Calculated properties

At the GFN1-xTB (tight binding) level, wurtzite InN [P63mc] shows a unit cell volume (4 atoms) of 69.66 Å³ and a volume per atom of 17.41 Å³.
At the SCAN level, RhZn [Pm-3m] shows a unit cell volume (2 atoms) of 26.28 Å³.
At the DFT (PBE) level, LaBe2 [P6/mmm] shows a unit cell volume (Z = 1) of 57.60 Å³.
According to DFT (r2SCAN), NbRuIn2Sn3 [#8] has a unit cell volume (140 atoms) of 3115 Å³.
At the PET-MAD-S 1.6 (machine-learned potential) level, RaSr2S3 [#164] shows a unit cell volume of 181.0 Å³ and a number of atoms in the cell of 6.
At the r2SCAN+rVV10 level, Ba2ZrSeS3 [Immm] shows a unit cell volume (Z = 2) of 403.9 Å³.
According to DFT (r2SCAN), Ag2Ge2Si2As5P [#1] has a unit cell volume of 270.4 Å³, a number of formula units Z of 1 and a volume per atom of 22.53 Å³.
At the PET-OMat-S (machine-learned potential) level, hawleyite (cadmium sulphide) shows a unit cell volume of 209.2 Å³ and a number of atoms in the cell of 8.
At the DFT (r2SCAN) level, La2GaP [#63] shows a unit cell volume of 458.4 Å³, a number of formula units Z of 4 and a volume per atom of 28.65 Å³.
According to r2SCAN+rVV10, PdGeS2Se [#12] has a unit cell volume of 447.9 Å³ and a number of atoms in the cell of 20.
At the DFT (r2SCAN) level, ordered In0.4Ga0.6As0.8P0.2 [#8] shows a unit cell volume (20 atoms) of 487.3 Å³.
According to HSE06+D3, nickel(II) sulfate [#63] (remark: D3 may have made this false) has a unit cell volume of 252.5 Å³ and a number of formula units Z of 4.
According to r2SCAN+rVV10, praseodymium arsenide [#123] has a unit cell volume of 49.44 Å³ and a number of atoms in the cell of 2.
According to DFT (r2SCAN), β-silicon nitride has a unit cell volume of 145.5 Å³ and a number of atoms in the cell of 14.
According to PET-MAD-S 1.6 (machine-learned potential), V [Im-3m] has a unit cell volume (2 atoms) of 26.94 Å³.
According to r2SCAN+rVV10, rock-salt thallium(I) iodide has a unit cell volume of 338.3 Å³ and a number of formula units Z of 4.
According to DFT (r2SCAN), NaIn2Cl3 [#71] has a unit cell volume of 342.8 Å³ and a number of atoms in the cell of 12.
According to DFT (r2SCAN), NiIr2 [#139] has a unit cell volume (Z = 2) of 78.30 Å³.
At the r2SCAN+rVV10 level, AlBNP [P3m1] shows a unit cell volume of 52.65 Å³ and a number of atoms in the cell of 4.
According to hybrid DFT (HSE06), cubic CsPbCl3 [Pm-3m] has a unit cell volume of 184.8 Å³, a number of atoms in the cell of 5 and a volume per atom of 36.97 Å³.
According to r2SCAN+rVV10, Sc4Sb3S [R-3m] has a unit cell volume (hexagonal axes, Z = 3) of 554.9 Å³ and a volume per atom of 23.12 Å³.
According to DFT (PBEsol), PdCuZn2 [#59] has a unit cell volume of 104.7 Å³ and a number of atoms in the cell of 8.
At the DFT (r2SCAN) level, Cs2Al2As2O7 [#44] shows a unit cell volume of 490.6 Å³ and a number of atoms in the cell of 26.
According to DFT (LDA), ordered InP0.5Sb0.5 [#160] has a unit cell volume (hexagonal axes, 12 atoms) of 353.1 Å³ and a volume per atom of 29.43 Å³.
At the PBE+D3(BJ) level, NbMoSe2S2 [#156] shows a unit cell volume (Z = 1) of 114.9 Å³.
At the DFT (r2SCAN) level, Ni3Si7P10 [#5] shows a unit cell volume (40 atoms) of 688.8 Å³.
At the DFT (r2SCAN) level, ScPd8Te2 [#71] shows a unit cell volume of 379.5 Å³ and a number of atoms in the cell of 22.
At the DFT (r2SCAN) level, RhCu4 [#87] shows a unit cell volume (10 atoms) of 120.5 Å³ and a volume per atom of 12.05 Å³.
According to DFT (r2SCAN), In2Hf2O7 [C2/m] has a unit cell volume of 330.8 Å³, a number of formula units Z of 2 and a volume per atom of 15.04 Å³.
According to PBE+U, Cs2RbCrO3 [#14] has a unit cell volume of 657.2 Å³ and a number of atoms in the cell of 28.
At the DFT (PBE) level, MoPt2-type VPt2 [Immm] shows a unit cell volume (Z = 2) of 88.20 Å³.
According to DFT (r2SCAN), bismuth zinc titanate [#38] has a unit cell volume of 278.0 Å³ and a number of atoms in the cell of 20.